Computed values

Calculations on Mn₇Pd [Im-3m, no. 229] with HSEsol (remark: another spin order may be lower) yield a magnetic moment of 30.02 μB per formula unit. Calculations on GdCd3 [P63/mmc] with r2SCAN (remark: other calculations of this phase find no net moment) yield a magnetic moment of 7.44 μB per formula unit. Calculations on LiPmO₂ [P4/mmm, no. 123] with r2SCAN (remark: 4f moments left out) yield a magnetic moment of 0.00 μB per formula unit. Calculations on K2Mn2Fe8TiO17 [R-3m] with r2SCAN+U yield a magnetic moment of 0.00 μB per formula unit. With r2SCAN, we obtain for Be2SiON2 [Pmc21] a magnetic moment of 0.00 μB per formula unit. Calculations on Y3AlO6 [Cmc21] with r2SCAN yield a magnetic moment of 0.00 μB per formula unit. With r2SCAN, we obtain for Li2Ca3NpO6 [C2/m] a magnetic moment of 0.00 μB per formula unit. Calculations on TlSe-type TlInS2 [I4/mcm] with r2SCAN yield a magnetic moment of 0.00 μB per formula unit. Calculations on MgReH₉ [R3, no. 146] with r2SCAN yield a magnetic moment of 0.00 μB per formula unit. Calculations on Ho₂Al₇ [C2/m, no. 12] with PBE (remark: 4f moments left out) yield a magnetic moment of 0.00 μB per formula unit. Calculations on Y₄NiIn₃ [P4/mmm, no. 123] with r2SCAN yield a magnetic moment of 0.00 μB per formula unit. Calculations on EuZrS2F2 [P4mm] with PBEsol (remark: another spin order may be lower) yield a magnetic moment of 6.67 μB per formula unit. Calculations on BaSrMnO4 [I4mm] with PBEsol+U yield a magnetic moment of 0.00 μB per formula unit. With r2SCAN, we obtain for Lu4Bi2O9 [C2/m] a magnetic moment of 0.00 μB per formula unit. With r2SCAN, we obtain for Ho₄OsAg₃ [Im-3m, no. 229] (remark: 4f moments left out) a magnetic moment of 0.00 μB per formula unit. Calculations on Cu₂GeSe₂S [Cc, no. 9] with r2SCAN+rVV10 yield a magnetic moment of 0.00 μB per formula unit. With r2SCAN, we obtain for Cr₁₄VS₂₀ [C2/m, no. 12] a magnetic moment of 0.00 μB per formula unit. With r2SCAN, we obtain for SrSc2FeO6 [R-3] (remark: another spin order may be lower) a magnetic moment of 2.0 μB per formula unit. With HSE06, we obtain for AgAl₃As₂Se₂ [P-4m2, no. 115] a magnetic moment of 0.00 μB per formula unit. With mBEEF, we obtain for Fe₉AlGa₂ [P-3m1, no. 164] (remark: another spin order may be lower) a magnetic moment of 21.75 μB per formula unit. Calculations on Cu₂CdGeTe₃S [Cm, no. 8] with HSE06 yield a magnetic moment of 0.00 μB per formula unit. With PBEsol, we obtain for Sc₅Ge₄ [Pnma, no. 62] a magnetic moment of 0.00 μB per formula unit. With r2SCAN, we obtain for MnScO₃ [P2₁/c, no. 14] a magnetic moment of 0.00 μB per formula unit. Calculations on NaC₄PO₃ [Aem2, no. 39] with r2SCAN+rVV10 yield a magnetic moment of 0.00 μB per formula unit. Calculations on MgGaSbTe [P3m1, no. 156] with r2SCAN+rVV10 yield a magnetic moment of 0.00 μB per formula unit. With r2SCAN+rVV10, we obtain for Al3SbTe3 [Pna21] a magnetic moment of 0.00 μB per formula unit. Calculations on Co2AgCu2 [R-3m] with r2SCAN (remark: another spin order may be lower) yield a magnetic moment of 3.62 μB per formula unit. With r2SCAN, we obtain for LaAg₃(PO₄)₃ [Fm-3c, no. 226] a magnetic moment of 0.00 μB per formula unit. Calculations on PdNO2F6 [Cmmm] with SCAN (remark: another spin order may be lower) yield a magnetic moment of 1.0 μB per formula unit. Calculations on KCuThS₃ [Cmcm, no. 63] with r2SCAN yield a magnetic moment of 0.00 μB per formula unit. Calculations on SrSiO3 [P212121] with PBE yield a magnetic moment of 0.00 μB per formula unit. Calculations on CuScTe₂ [P3m1, no. 156] with HSE06+D3 yield a magnetic moment of 0.00 μB per formula unit.